First-principles data

r2SCAN+rVV10 run on TlRbO [C2/m] finished: unit cell volume = 297.7 Å³, number of formula units Z = 4, volume per atom = 24.81 Å³
TPSSh run on MnVRb2F6 [Fm-3m] finished: volume of the unit cell = 602.1 Å³, number of atoms in the cell = 40
DFT-r2SCAN run on Ni4LuP2 [P4_2/mnm] finished: volume of the unit cell = 173.3 Å³, number of formula units Z = 2, volume per atom = 12.38 Å³
DFT-r2SCAN run on SnSrF6 [R-3] finished: unit-cell volume (hexagonal axes) = 316.2 Å³, number of formula units Z = 3, volume per atom = 13.17 Å³
SevenNet-0 (machine-learned potential) run on ZnErAsO [R-3m] finished: cell volume (hexagonal axes, Z = 6) = 418.2 Å³, volume per atom = 17.42 Å³
DFT-PBE run on ordered In0.75Al0.25Sb0.75As0.25 [R3m] finished: cell volume (hexagonal axes) = 792.7 Å³, number of atoms in the cell = 24
DFT-r2SCAN run on Sr2ScW2N6 [I4/mmm] finished: volume of the unit cell (22 atoms) = 299.2 Å³
AM05 run on Cd3PFI2 [Pm] finished: unit-cell volume (7 atoms) = 228.4 Å³
PET-OMAD-S (machine-learned potential) run on SnCO4 [I-4] finished: unit cell volume = 149.0 Å³, number of formula units Z = 2
DFT-r2SCAN run on TiC6 [R-3m] finished: unit-cell volume (hexagonal axes, 21 atoms) = 180.8 Å³
r2SCAN-L run on Al6WNbTi4 [C2/m] finished: conventional cell volume (Z = 2) = 379.6 Å³
DFT-PBEsol run on ordered GaTe0.5S0.5 [P4/mmm] finished: volume of the unit cell = 84.84 Å³, number of atoms in the cell = 4